Computed values

Calculations on CsTlSn2S3 [C2] (temperature: 300) with r²SCAN+rVV10 yield a lattice contribution to the c-axis thermal conductivity at room temperature from Boltzmann transport theory at the r2SCAN level of 0.61 W/m-K. With DFT (r2SCAN), we obtain for B4As3P [P-4m2] (temperature: 300) a lattice contribution to the c-axis thermal conductivity at room temperature from Boltzmann transport theory at the r2SCAN level of 262.52 W/m-K. With DFT (r2SCAN), we obtain for RhSbTe [P213] (temperature: 300) a lattice contribution to the c-axis thermal conductivity at room temperature from Boltzmann transport theory at the r2SCAN level of 16.40 W/m-K.